| Crystal | Space group | Method | Remark | B/G | Longitudinal sound velocity v<sub>L</sub> [km s⁻¹] | S-wave velocity V<sub>S</sub> [km s⁻¹] | Average sound velocity [km s⁻¹] | Debye temperature [K] | Minimum lattice thermal conductivity [W/mK] |
|---|---|---|---|---|---|---|---|---|---|
| LaRu<sub>2</sub>Sn<sub>2</sub> | I4/mmm | r2SCAN | metallic, and in good metals electrons carry most of the heat | 2.80 | 4.35 | 2.14 | 2.40 | 254 | 0.61 |
| RhGa2Sn | Cmcm | r2SCAN | metallic, and in good metals electrons carry most of the heat | 2.74 | 4.43 | 2.19 | 2.46 | 282 | 0.73 |